Crystal  Symmetry  Method  Result
rock-salt sodium chloride  -  GGA-PBEsol  unit cell volume (8 atoms) 175.9 Å³; volume per atom 21.99 Å³
CsSCN (cesium thiocyanate)  Pnma  SCAN  cell volume V 420.0 Å³; number of formula units Z 4; volume per atom 26.25 Å³
Mn2Se4Sn  P2/m  r²SCAN  cell volume V 161.6 Å³; number of formula units Z 1
Al3N4Sc  Pm  PET-OMAD-S (machine-learned potential)  cell volume V 90.50 Å³; number of formula units Z 1
CaSnSrZn  F-43m  r²SCAN  cell volume V (Z = 4) 465.3 Å³; volume per atom 29.08 Å³
Au4Ca2Mg3  P21/c  r²SCAN  cell volume 386.5 Å³; number of atoms in the cell 18; volume per atom 21.47 Å³
AlLa2Zn2  C2/m  r²SCAN  volume of the conventional unit cell (20 atoms) 496.4 Å³
CGeHfNb  P-3m1  GGA-PBEsol  conventional cell volume 118.3 Å³; number of atoms in the cell 8
3R-zirconium dichloride  -  HSE06  volume of the unit cell (hexagonal axes, Z = 3) 222.5 Å³; volume per atom 24.72 Å³
BiIn4  P-3m1  MACE-MPA-0 (machine-learned potential)  conventional cell volume (5 atoms) 144.2 Å³
AsBaClMg  P4/nmm  PET-MAD-S 1.6 (machine-learned potential)  cell volume (8 atoms) 222.6 Å³
RbPbCl3 (rubidium lead trichloride)  R-3c  PET-OMat-S (machine-learned potential)  unit cell volume (hexagonal axes, 30 atoms) 1062 Å³
BaSrS2O8  P-3m1  r²SCAN  conventional cell volume 202.8 Å³; number of formula units Z 1
Mn11O16Zn  C222  r²SCAN+U  cell volume (Z = 2) 626.6 Å³
C2GeSi  P3m1  GGA-PBEsol  volume of the unit cell 133.3 Å³; number of formula units Z 3; volume per atom 11.11 Å³
GeLaNNi  P4/nmm  PET-OMat-S (machine-learned potential)  cell volume (8 atoms) 129.7 Å³
Al2AsGaInSb3  Pm  r²SCAN  cell volume 231.4 Å³; number of atoms in the cell 8
Cu2HgSe3SnTe  Cm  r²SCAN+D3(BJ)-ATM  volume of the conventional unit cell (Z = 2) 410.8 Å³
BaSnF6 (barium hexafluorostannate)  R-3m  r²SCAN-L  unit cell volume (hexagonal axes) 360.9 Å³; number of atoms in the cell 24
defect chalcopyrite HgAl2Se4  I-4  HSE06+D3  unit cell volume 343.8 Å³; number of atoms in the cell 14
Be7N6Si  Pmn21  r²SCAN  unit cell volume (Z = 2) 202.4 Å³; volume per atom 7.230 Å³
Cd3Sr  P63/mmc  r²SCAN  volume of the unit cell (Z = 2) 219.8 Å³
CaMnO6SrV  Pmmm  MACE-MPA-0 (machine-learned potential)  volume of the conventional unit cell 117.3 Å³; number of formula units Z 1
trigonal tellurium  P3121  GGA-PBEsol  unit cell volume (3 atoms) 97.48 Å³
As3GaIn3Sb  R3m  GGA-PBE  conventional cell volume (hexagonal axes) 713.8 Å³; number of atoms in the cell 24; volume per atom 29.74 Å³
tetragonal lanthanum oxyfluoride  -  HSE06  cell volume V 96.58 Å³; number of atoms in the cell 6
B4MgSi  P6/mmm  r²SCAN  volume of the conventional unit cell (Z = 1) 53.42 Å³; volume per atom 8.903 Å³
N3Ti4  Cmmm  r²SCAN-L  unit cell volume (14 atoms) 150.8 Å³
HfKLaO6Ti  F-43m  LAK  unit cell volume (40 atoms) 522.2 Å³
Br2Ca2Te  P-3m1  r²SCAN+rVV10  unit cell volume 160.9 Å³; number of atoms in the cell 5
NiPdSnTi  F-43m  LDA  unit cell volume (16 atoms) 235.9 Å³; volume per atom 14.74 Å³
AgCuHgGeSe4  Aem2  PET-OMat-S (machine-learned potential)  conventional cell volume 829.8 Å³; number of atoms in the cell 32